First-principles data

Compound & Symmetry & Case & experiment & Theory & Remark & Result \\
\hline
D019 Fe$_{3}$Ga & P6$_{3}$/mmc & - & - & r2SCAN & - & ΔH$_{f}$ -0.09 eV atom⁻¹ \\
barium hexafluoroplumbate & R$\bar{3}$ & - & - & r2SCAN & - & mean Ba Bader volume 23.2 Å^3; mean Pb Bader volume 12.9 Å^3; mean F Bader volume 14.1 Å^3 \\
LuBiCd$_{2}$O$_{6}$ & R$\bar{3}$ & - & - & r2SCAN & - & energy above the hull (EAH) 14 meV/atom; E$_{coh}$ 4.39 eV atom⁻¹; density 8.59 g cm⁻³; E$_{form}$ (SOC) -1.758 eV atom⁻¹ \\
silicon dioxide & Im$\bar{3}$m & neutral O vacancy (site 1 of 2), Si-rich environment, 24 atoms per supercell & - & PET-OMAD-S+D3(BJ) (machine-learned potential) & - & formation enthalpy 1.77 eV \\
V$_{4}$Mn$_{2}$Fe$_{3}$ & P$\bar{3}$m1 & - & - & r2SCAN & - & C$_{abs}$/V of a small sphere in water (400–700 nm) 11 μm²/μm³; C$_{abs}$/V of a small sphere in water (700–1350 nm) 4.7 μm²/μm³ \\
Mn$_{2}$AlO$_{4}$ & Pnma & - & - & r2SCAN+U & - & density 4.25 g cm⁻³ \\
Fe$_{2}$PdPt & Cmmm & - & - & r2SCAN & - & L* 82; redness (a*) -1; colour coordinate b* 3; colour coordinate C* (CIELAB) 3 \\
Zn$_{3}$Mn$_{2}$O$_{7}$ & Cmc2$_{1}$ & - & - & r2SCAN+U & - & G-modulus 93.1 GPa; E 243 GPa; lateral contraction ratio ν 0.30; density 6.05 g cm⁻³; hydrostatic bulk modulus 204 GPa; A$_{U}$ 0.07 \\
Ba$_{3}$Mg$_{2}$Al$_{7}$ & R$\bar{3}$m & - & - & r2SCAN & - & ε$_{2}$ at 3 eV excluding the intraband (Drude) term 12; ε$_{2}$ at 5 eV excluding the intraband (Drude) term 3.9 \\
Cd$_{2}$Si$_{2}$AsP$_{3}$ & C2 & absolute temperature 300 K & - & r2SCAN & - & median mean free path Λ of thermal energy carriers 370 nm; median speed of heat-carrying phonons 2.9 km s⁻¹; median lifetime of heat-carrying phonons 110 ps \\
Pm-3m ThTe(110) on Cmc21 Zn2PN3(100) & - & - & - & r2SCAN+rVV10 & - & minimum atom–atom distance between film and substrate 2.36 Å; dipole-induced potential shift at the interface -0.82 eV \\
(11$\bar{2}$0) YRu$_{3}$B$_{2}$ surface & P6/mmm & - & - & PBEsol & - & surface energy 2.51 J m-2 \\
Mg6ZnBi & Amm2 & - & - & r2SCAN & - & abs(C$_{Q}$) for Bi 74.6 MHz; Bi NQR frequency ν$_{NQR}$ (highest line) 12.4 MHz \\
HfCu2As2 & P-3m1 & - & - & r2SCAN & - & G-modulus 47.6 GPa; E 126 GPa; lateral contraction ratio ν 0.33; density 8.94 g cm⁻³; hydrostatic bulk modulus 121 GPa; A$_{U}$ 0.64 \\
MnScInS4 & Imma & at 300 K & - & r2SCAN & - & lattice heat conductivity 5.4 W/m-K; lattice thermal conductivity κ$_{l}$ in the absence of isotopic disorder 5.4 W/m-K; lattice thermal conductivity κ$_{L}$ for 100 nm grains 2.6 W/m-K; lattice thermal diffusivity α$_{L}$ 3.1 mm²/s; ρc_v 1.74 MJ/(m³ K); heat-capacity-weighted anharmonic phonon linewidth as a percentage of frequency 2.4 \\
K$_{2}$SbF$_{6}$ & P4$_{2}$/mnm & - & - & r2SCAN & - & ΔH$_{f}$ -2.70 eV atom⁻¹ \\
Rb$_{3}$CeNd$_{2}$Se$_{6}$ & C2/m & - & - & r2SCAN+rVV10 & 4f levels left out & energy above the hull (EAH) 0.0 meV/atom; density 4.94 g cm⁻³; total magnetization excluding the 4f moments of neodymium 1 μB per formula unit \\
strontium orthovanadate & R$\bar{3}$m & Sr-site In (10-fold site), with 16.7% indium & undoped Sr3V2O8 (rhombohedral, R-3m): optical gap 3.85 eV (fundamental absorption boundary, optical absorption) & HSE06 & doubtful & calculated maximum bandgap in the neighbourhood of the Fermi energy 1.824 eV; net spin magnetisation per cell 0.500 Bohr magnetons; maximum local spin moment 0.239 Bohr magnetons \\
GaN channel with an a-Ta$_{0.7}$La$_{0.3}$O$_{1.6}$N$_{0.4}$ dielectric & - & - & - & r2SCAN with hybrid band edges & a learned potential made the glass; this method failed a lab check: barrier for electrons & band offset CBM(Ta$_{0.7}$La$_{0.3}$O$_{1.6}$N$_{0.4}$) − CBM(GaN) 0.973 eV \\
Sr$_{2}$ZnO$_{3}$ & Pnma & Sr-site Pr, Wyckoff position 4c at (0.09, 0.25, 0.22), growth conditions giving the defect its lowest formation energy & - & r2SCAN with HSE06 band edges & - & defect formation energy at the valence band maximum (q = +1) -2.70 eV; defect formation energy at the valence band maximum (q = 0) 1.57 eV \\
m-hafnia & - & pair made of O-site S and a Cu interstitial & - & HSE06 & the host may rearrange around S_O–Cu_i(+8); S_O–Cu_i(+8) may not be converged; S_O(+8) may not be converged; a level of S_O–Cu_i may be missing & binding energy E$_{b}$ (positive if bound) for Fermi level at the host's own trapped hole's level -3.35 eV \\
Ga$_{3}$AlO$_{6}$ & P$\bar{1}$ & - & - & Boltzmann equation in r2SCAN & - & fraction of the phonon thermal conductivity carried by interband tunneling at 300 K (r2SCAN BTE) 2.79 %; κ$_{L}$ anisotropy (max/min) at 300 K from the r²SCAN phonon BTE 1.32; smallest eigenvalue of the κ$_{L}$ tensor at 300 K (r2SCAN-BTE) 13.25 W/m-K; mean phonon Γ/ω at 300 K (r2SCAN BTE) 1.12 %; r²SCAN-calculated mean κ$_{ph}$ at 300 K 15.72 W/m-K \\
CaYbH$_{2}$Cl$_{2}$ & P4mm & - & - & r2SCAN & - & Ca phonon band center 181 cm⁻¹; Yb phonon band center 86 cm⁻¹; H phonon band center 959 cm⁻¹; Cl phonon band center 168 cm⁻¹ \\
Bi$_{6}$HfO$_{8}$(PO$_{4}$)$_{2}$ & C2 & interstitial Bi & - & r2SCAN with HSE06 band edges & - & no. of unpaired electrons for defect charge +3 0.00; no. of unpaired electrons for defect charge +2 1; no. of unpaired electrons for defect charge +1 0.00; no. of unpaired electrons for defect charge -1 0.00 \\